## Ba6SrZr(BO3)6 [R-3], (02-21) surface, ending in 2 O over B, from the bulk band edges
HSE06 results
surface electron affinity (EA): 0.75 eV

## (10-12)-oriented CsTa3O6(SeO3)2 surface [P-3m1, no. 164], O termination above O and Se, from the bulk band edges
HSE06 results
surface electron affinity (EA): 4.41 eV

## (101)-oriented LiGdCl4 surface [I4_1/a, no. 88], Cl termination above Li, from the bulk band edges
r2SCAN results
surface electron affinity (EA): 4.58 eV

## (011)-oriented CuCd2(PO4)2 surface [P-1, no. 2], Cd termination above O, from the bulk band edges
r2SCAN results
surface electron affinity (EA): 4.53 eV

## (10-10)-oriented hexagonal tungsten disilicide surface [P6_222, no. 180], half a layer of Si termination above W, from the bulk band edges
HSE06 results
surface electron affinity (EA): 3.86 eV

## (101)-oriented chalcopyrite copper iron sulfide surface, half a layer of S termination above Fe, S and Cu, from the bulk band edges
r2SCAN results
surface electron affinity (EA): 5.85 eV

## (11-3)-oriented Y2CoCrO6 surface [P2_1/c, no. 14], 3 O termination above O, from the bulk band edges
HSE06 results
surface electron affinity (EA): 3.55 eV

## CaBi2O4 [C2/c], (10-1) surface, ending in O over O and Ca2Bi2, from the bulk band edges
HSE06 results
surface electron affinity (EA): 1.96 eV